According to HSE06 fit to orders, Monte Carlo, BaTcO3 [Pm-3m] (transition: Néel) has a Néel point from a fit to magnetic orders with the HSE06 hybrid functional of 861 K.